Calculated properties

SevenNet-l3i5 (machine-learned potential) predicts that Co4Al4Si3Ge (I4mm) has a bulk modulus of 141 GPa.
PBEsol predicts that Cs3KAg2As2 (Pm) has a bulk modulus of 19 GPa.
r2SCAN predicts that Zn5SeS4 (I-4) has a bulk modulus of 76 GPa.
r2SCAN gives W3Ge (Pm-3n) a bulk modulus of 284 GPa.
r2SCAN predicts that NbPtCu (P-6m2) has a bulk modulus of 224 GPa.
r2SCAN gives MoB2O6 (C2) a bulk modulus of 61 GPa.
r2SCAN gives ScRh3Al2 (P-3m1) a bulk modulus of 189 GPa.
r2SCAN predicts that Ca3Zn3Al8 (Immm) has a bulk modulus of 61 GPa.